Computed values

[r²SCAN] Ge7Si9 (space group Pm): elastic constant (C46) = 0.0 GPa
[r²SCAN] Li₈NbO₆ (space group P1̄, No. 2): rms displacement along one axis at 0 K (Li) = 0.081 Å, rms displacement along one axis at 0 K (Nb) = 0.033 Å, rms displacement along one axis at 0 K (O) = 0.057 Å
[r²SCAN] GaNb₄Zn (space group P4/mcc, No. 124): plasma frequency = 3.46 eV, rms Fermi velocity = 3.42 ×10⁵ m/s, resistivity times mean free path = 14.9 ×10⁻¹⁶ Ω m², lowest plasma frequency = 3.01 eV, highest plasma frequency = 4.23 eV, resistivity times mean free path along best axis = 9.18 ×10⁻¹⁶ Ω m²
[r²SCAN] Al₂GaN₃Zr₆ (space group C2/m, No. 12): energy of formation = -1.18 eV/atom
[r2SCAN+rVV10] C16H19BrO3S (space group P-1): mean electron mass = 3.20 m_e
[HSE06] Be₄N₄SrYb (space group I422, No. 97): volume = 11.2 Å³/atom
[TASK] Mg₅SeTe₄ (space group I4̄m2, No. 119): hole mass (harmonic mean over directions) = 0.642 m_e
[r²SCAN] Ga₃Nb₂Zn₃ (space group Pmmm, No. 47): states at the Fermi level = 0.30 per eV per atom
[r²SCAN] Be₂MgSe₃ (space group Cmc2₁, No. 36), temperature: 300: lattice thermal conductivity along c at 300 K by the Boltzmann equation in r2SCAN = 20.40 W/(m K)
[r²SCAN] InPd₂Y₂ (space group P4/mbm, No. 127), point defect V_In (q = 0), In-rich regime: unrelaxed formation energy = 2.43 eV
[r2SCAN+rVV10] monoclinic MgV₂O₆(201) on top of cubic HfO₂(111): work of separation = 1.04 J/m², shortest distance across = 1.97 Å, interface dipole = 0.77 eV
[r2SCAN+rVV10] C₁₂H₁₄N₁₀O (space group P1̄, No. 2): energy above hull = 96 meV/atom, cohesive energy = 4.93 eV/atom, density = 1.53 g/cm³
[r²SCAN] cubic Hf3N4 (space group I-43d): highest phonon frequency = 714 cm-1, mean phonon frequency = 362 cm-1, Debye temperature of the mean phonon frequency = 695 K, widest phonon gap = 87 cm-1, zero point energy = 67.4 meV/atom, isochoric specific heat at 298 K = 0.223 J/(g K)
[PBEsol] Al₂Ga₂S₂SeTe₃ (space group P1, No. 1) (remark: doubtful): mean electron mass = 0.40 m_e
[PET-OMat-S (machine-learned potential)] Al₅P₄Sb (space group I4̄, No. 82): energy of formation = -0.51 eV/atom
[r2SCAN+rVV10 shifted to the HSE06 gap] AlS₄Ta (space group P2/m, No. 10): theoretical onset above band gap = 0.16 eV, onset of direct absorption at 10 per μm = 1.07 eV, direct absorption at 589 nm = 9.6 per μm, efficiency of an ideal solar cell 0.5 μm thick by direct absorption = 16.8 %
[DD-RSH-CAM with spin-orbit coupling] Al₃Ir₈Li₃Sn₅Ta₈ (space group Pmm2, No. 25): theoretical excess of the least direct gap over the band gap by DD-RSH-CAM = 0.47 eV
[r²SCAN] OScZnZr₂ (space group P4/mmm, No. 123): resistivity times mean free path along worst axis = 18.9 ×10⁻¹⁶ Ω m²
[G0W0+BSE] Se₂Te (space group C2, No. 5), two-dimensional structure, 1L: binding energy of the lowest direct exciton = 0.989 eV, energy of the lowest bright exciton = 2.538 eV
[r²SCAN] Sr3Zr2O7 (space group I4/mmm), (001) surface: surface ionization energy = 4.53 eV
[r2SCAN+U] Ca₂CoO₆Te (space group P2₁/c, No. 14), absolute temperature 300 K: frequency below which heat is carried in 100 nm grains (50%) = 90 cm-1, frequency below which heat is carried in 100 nm grains (90%) = 217 cm-1
[r²SCAN] Si₇Y₄ (space group Pmm2, No. 25): nearest neighbours (Si–Si) = 2.28 Å, nearest neighbours (Y–Si) = 2.93 Å
[HSE06] C₄CaFe₃O₁₂ (space group R3, No. 146): electronic permittivity = 2.99, refractive index = 1.73, birefringence = 0.205, reflectance below the gap = 0.071, electronic polarisability = 20.2 Å³ per formula unit
[r2SCAN+rVV10] CsPaCl5 (space group C2/c): electron density of states mass = 14 m_e, effective density of conduction states at 300 K = 1.4e+21 per cm³, distance to the next conduction band of its spin = 0.09 eV, hole density of states mass = 29 m_e, effective density of valence states at 300 K = 3.9e+21 per cm³, distance to the next valence band of its spin = 2.82 eV